Calculated properties

r2SCAN+rVV10 predicts that rhombohedral BaZrP2 in R-3m has a nearest neighbours (Zr–P) of 2.70 Å and a nearest neighbours (Ba–P) of 3.17 Å.

r2SCAN gives rhombohedral DyCd2SbO6 in R3 a nearest neighbours (Sb–O) of 1.99 Å, a nearest neighbours (Cd–O) of 2.21 Å and a nearest neighbours (Dy–O) of 2.21 Å.